First-principles data

crystal & symmetry & system & functional & remark & result \\
\hline
Mn$_2$BrF$_3$ & P$\bar{3}$m1 & - & r2SCAN+U+rVV10 & - & Br-site V$_{zz}$ 6.52 ×10²¹ V/m²; Br-site field-gradient asymmetry parameter 0.00; Br NQCC (absolute value) 48.7 MHz; highest zero-field quadrupole resonance frequency of the Br nuclei 24.3 MHz; F-site V$_{zz}$ -4.32 ×10²¹ V/m²; F-site field-gradient asymmetry parameter 0.37 \\
LiCe2O2S2 & C2/m & - & r²SCAN & - & net spin moment 0.14 μB/atom \\
marcasite lithium superoxide & - & - & r²SCAN & - & net spin moment 0.00 μB/atom \\
ScMgAu$_6$ & C2/m & - & r²SCAN & - & imaginary part of the dielectric constant due to interband transitions at 3 eV 12; imaginary part of the dielectric constant due to interband transitions at 5 eV 6.2 \\
YCu$_6$Ga$_6$ & C2/m & $\mathrm{Hg_{Ga}}$ center (site 3 of 3), 1-in-12 replacement & PET-OMat-S (machine-learned potential) & - & substitution energy E$_{sub}$ 0.87 eV \\
Sr$_3$CuMnO$_6$ & C2/c & - & r2SCAN+U & - & E above hull 12 meV/atom; ρ 5.46 g/cm³ \\
RbCoF3 & Pm-3m & - & r2SCAN+U & with HSE06's ε∞ & maximum Gamma-point phonon wavenumber with the LO-TO correction 477 1/cm \\
calcium nitride fluoride & Fd$\bar{3}$m & $\mathrm{O_{N}}$ center, at the defect's most favorable μ limit & r2SCAN with HSE06 band edges & further charges may be stable & formation energy for E$_F$ in the middle of the band gap -0.40 eV \\
HfCrAg & P4/nmm & - & r²SCAN & - & DOS near E$_F$ (about ±0.2 eV) 0.569 states/eV per atom \\
Co(0001) contact to single-layer SnSe & - & - & r2SCAN+rVV10 & the sheet didn't stay whole & unrelaxed separation energy per unit area 2.721 J m⁻²; contact work function 5.110 eV; change in vacuum level upon adsorption of the 2D material -0.049 eV \\
Zr$_2$PdNi$_3$Al$_2$ & P3m1 & - & LDA & - & DOS near E$_F$ (about ±0.2 eV) 0.673 states/eV per atom \\
Ba$_{12}$Zn$_6$In & Im$\bar{3}$ & - & r²SCAN & metallic, and in good metals electrons carry most of the heat & B/G 1.84; speed of sound (longitudinal) 2.35 km/s; shear wave velocity 1.32 km/s; average sound speed v$_{avg}$ 1.47 km/s; Debye temperature 125 K; theoretical minimum κ$_L$ 0.23 W m-1 K-1 \\
ordered PtSe$_{0.75}$S$_{1.25}$ & P3m1 & - & r2SCAN+D3(BJ) & - & frequency of the lowest Γ-point optical mode (negative values denote imaginary frequencies) 104.3 1/cm \\
ScPd$_5$S & P4/mmm & (101)-oriented surface, terminated by a half-occupied layer of Pd, with Pd and Pd beneath & r²SCAN & - & work function 4.31 eV \\
CrMoO$_3$ & R$\bar{3}$ & - & r2SCAN+U & - & largest magnetic moment from the spin density integrated over an atomic sphere 2.42 μB \\
NbNiAs & Pnma & (210)-oriented surface, spin-restricted & PBEsol & - & work function 4.46 eV \\